DFT results

La₄SSe₅ [Immm] by PET-OMat-S (machine-learned potential) -> cell volume V 632.9 Å³, number of formula units Z 2
CaCuTeF [P4/nmm] by PBEsol -> unit cell volume 146.2 Å³, number of formula units Z 2
LiNbO3-type ZnSnO3 [R3c] by r2SCAN -> volume of the conventional unit cell (hexagonal axes, 30 atoms) 337.2 Å³
CoPtNi₂Si₄ [Pm] by SevenNet-l3i5 (machine-learned potential) -> unit-cell volume 102.5 Å³, number of atoms in the cell 8
Mg₂Mo₃O₈ [P6₃mc] by vdW-DF3-opt2 (remark: doubtful: the cells may differ in a second way, such as a distortion that only some of them made, so their differences needn't come from the stated change) -> unit-cell volume 297.9 Å³, number of atoms in the cell 26
Hf₄Pd [I4/mmm] by PBEsol -> cell volume (10 atoms) 199.4 Å³, volume per atom 19.94 Å³
HfTiWSi₆ [P2] by PET-OMAD-S (machine-learned potential) -> volume of the conventional unit cell 128.1 Å³, number of atoms in the cell 9, volume per atom 14.24 Å³
InS [I4/mmm] by vdW-DF3-opt2 -> volume of the conventional unit cell (8 atoms) 178.6 Å³, volume per atom 22.32 Å³
Cs₂Li₂US₄ [C2/m] by r2SCAN+rVV10 -> unit-cell volume 466.7 Å³, number of atoms in the cell 18
B2 ScRh by r2SCAN -> unit-cell volume 33.08 Å³, number of formula units Z 1, volume per atom 16.54 Å³
HfF₄ [I4/mmm] by r2SCAN -> cell volume V 132.2 Å³, number of formula units Z 2
RbNaO [Pnma] by r2SCAN+rVV10 -> conventional cell volume 206.0 Å³, number of formula units Z 4
Pt3Zn7 [C2/m] by r2SCAN -> cell volume V (20 atoms) 281.8 Å³
Y₂CI₂ [R3̄m] by optB86b-vdW -> volume of the unit cell (hexagonal axes, 15 atoms) 399.6 Å³
tetradymite-type Sb2SeTe2 [R-3m] by HSE06+D3(BJ) -> cell volume V (hexagonal axes) 430.3 Å³, number of formula units Z 3
SnSi₂Ge₃ [I4̄m2] by PBE -> conventional cell volume 292.3 Å³, number of atoms in the cell 12
cubic LaGaO₃ by PBE -> unit-cell volume (5 atoms) 59.80 Å³
HgFI [P4̄m2] by PET-MAD-S 1.6+D3(BJ) (machine-learned potential) -> volume of the conventional unit cell (Z = 2) 160.2 Å³
NbPtZn [P-6m2] by r2SCAN -> unit cell volume 46.09 Å³, number of atoms in the cell 3
ZnInGaP₄H₄ [Pc] by HSE06 -> unit-cell volume 398.4 Å³, number of formula units Z 2
CuCdAuSiTe4 [Pc] by HSE06+D3 -> volume of the unit cell 446.7 Å³, number of formula units Z 2
B19 MoRh [Pmma] by optPBE-vdW -> unit cell volume 59.44 Å³, number of atoms in the cell 4
InI₃ [C2/c] by r2SCAN+rVV10 -> volume of the conventional unit cell (16 atoms) 726.9 Å³
Pd₅Au₃InSn [C2/m] by r2SCAN -> volume of the conventional unit cell (Z = 8) 1327 Å³